First-principles data

Sc$_3$Ru$_2$Si$_4$ in C2/m, No. 12 by DFT (r2SCAN) (remark: metallic, and in good metals electrons carry most of the heat) → Pugh ratio (K/G) 1.82, longitudinal acoustic velocity 6.82 km/s, S-wave velocity V$_S$ 3.84 km/s, average acoustic velocity 4.28 km/s, Debye temperature 500 K, lower limit of lattice thermal conductivity 1.2 W/m-K
C$_4$H$_8$N$_4$O$_2$ in P$\bar{1}$, No. 2 by hybrid DFT (HSE06) → calculated smallest direct band-gap energy E$_g$,dir 4.90 eV, calculated E$_g$ (with SOC) 4.90 eV
ordered Ba$_{0.25}$Sr$_{0.75}$Cl$_2$ in Pm$\bar{3}$m, No. 221 by hybrid DFT (HSE06) → calculated bandgap 6.6 eV
Ra$_2$CmMoO$_6$ in I4/mmm, No. 139 by r2SCAN+U shifted to the HSE06 gap → calculated absorption onset energy minus bandgap 0.93 eV, threshold energy for direct absorption of 10 per micrometer 2.84 eV, direct optical absorption coefficient α at λ = 589 nm 3.5 per μm, ideal PCE at 0.5 μm absorber thickness (direct transitions only) 11.1 %
Suzuki-phase Na$_6$MgBr$_8$ by DFT (r2SCAN) → heat of formation -1.8 eV atom⁻¹
ZrSi$_2$C$_3$ in Imm2, No. 44 by DFT (r2SCAN) → hole effective mass (harmonic mean over directions) 0.814 m0
Ag$_4$Cu$_3$ in C2/m, No. 12, (001)-oriented surface, 7.5 Å thick by r2SCAN+D4 → WF 4.0 eV
Li2MnBr4 in Cmmm by r2SCAN+U and HSE06 → frequency of the most intense IR-active phonon 154 cm^-1, infrared intensity I$_{IR}$ of the strongest IR-active phonon 557 km/mol, total IR intensity 1765 km/mol, max. polar LO freq. 315 cm^-1
YScMg$_4$Zn$_2$ in P$\bar{4}$m2, No. 115 by DFT (r2SCAN) → CIE L* 78, CIELAB a* 1, CIELAB b* 1, C* 1
Y$_6$Mg$_{23}$Rh in Fm$\bar{3}$m, No. 225 by DFT (r2SCAN) → CIE L* 87, CIELAB a* 0.00, CIELAB b* 0.00, C* 1
Zr$_3$Ir in I$\bar{4}$2m, No. 121 by DFT (r2SCAN) → mass density 9.30 g/cm^3, energy above the convex hull of competing phases 1 meV/atom, cohesive energy (E$_{coh}$) 6.62 eV atom⁻¹, total DOS at the Fermi energy 1.00 per eV per atom
GaAl$_4$As$_2$Sb$_3$ in Cm, No. 8 by hybrid DFT (HSE06) → median of the energy distribution of optical transitions 4.445 eV